DFT results

Q: What does r2SCAN meta-GGA give for Fe₂CoGe (P4/mmm, tetragonal)?
A: The V_zz at the Fe nucleus is -5.52 ×10²¹ V/m², the η of the EFG at Fe is 0.45, the V_zz at the Co nucleus is -2.79 ×10²¹ V/m², the η of the EFG at Co is 0.00, the size of the Co NMR quadrupolar coupling C_Q is 28.4 MHz and the highest nuclear quadrupole resonance frequency of cobalt is 6.08 MHz.

Q: What does r²SCAN + SOC give for Fe₅Co₄Ge (C2/m, monoclinic)?
A: The spin-only magnetisation is 2.08 T.

Task: estimate the r2SCAN meta-GGA result for Ba₂LaPd₉ (R3̄m, rhombohedral).
Answer: avg. Bader vol. (Ba) 22.7 Å3, avg. Bader vol. (La) 21.7 Å3 and avg. Bader vol. (Pd) 19.1 Å3

Task: estimate the vdW-DF3-opt2 result for RbF₂ (I4/mmm, tetragonal).
Answer: atomic volume 18.6 Å^3/atom